Calculated properties

* AgCd2AlTe4 in I-42m: r2SCAN+rVV10 V/N 32.4 Å³ per atom